Computed values

Rh4ZnSi2 (P4/mmm, #123) by r²SCAN → compression modulus 229 GPa
La3FeAlS7 (P63, #173) by r²SCAN → compression modulus 60 GPa
TlBiTe2 (R-3m, #166) by r²SCAN → compression modulus 32 GPa
Ca8Pt2In (C2/m, #12) by r²SCAN → compression modulus 33 GPa
LuO(NO3) (Aem2, #39) by r²SCAN+rVV10 → compression modulus 48 GPa
ScMg2Rh3 (P-3m1, #164) by r²SCAN → compression modulus 136 GPa
Ba2Sr6PdAu (Fm-3m) by r²SCAN → compression modulus 19 GPa
Th3Tl5 (Cmcm, #63) by r²SCAN → compression modulus 76 GPa